With r²SCAN, we obtain for a random solid solution of CaSr₃IrO₆ (space group No. 167) a site-averaged size of the atomic-sphere spin moment on iridium of 0.46 μ_B and a site-averaged size of the atomic-sphere spin moment on oxygen of 0.05 μ_B.
With r2SCAN+U, we obtain for a random alloy of Ni0.75Mn0.25TiO3 (space group R-3) a site-averaged size of the atomic-sphere spin moment on manganese of 4.10 μ_B and a site-averaged size of the atomic-sphere spin moment on nickel of 1.69 μ_B.